Na8Tl3In3Ga2 [R3m] was studied in r2SCAN, where its unit cell volume (hexagonal axes) equals 1150 Å³ and its number of formula units Z equals 3. Within PBE, Cd2SeTe [P3m1] is found to have a cell volume V (4 atoms) of 130.7 Å³. Within r²SCAN+U, Ba2CaCoFe2F14 [C2/c] is found to have a unit cell volume (80 atoms) of 1090 Å³ and a volume per atom of 13.63 Å³. Within r2SCAN, GeSi2N4 [R-3m] is found to have a unit-cell volume (hexagonal axes, Z = 3) of 214.0 Å³.